Computed values

| compound | space group | functional | result |
|---|---|---|---|
| ZnPdBaSb$_2$ | P4/nmm | r²SCAN+rVV10 | volume of the conventional unit cell 248.6 Å³; number of atoms in the cell 10 |
| Ge$_3$Te$_4$ | R$\bar{3}$m | r²SCAN+D4 | volume of the conventional unit cell (hexagonal axes, Z = 3) 575.6 Å³ |